Computed values

GFN1-xTB (tight binding) run on VPd₇ [I4/mmm], +2% uniaxial deformation along [110] finished: cell volume per atom = 14.9 Å³/atom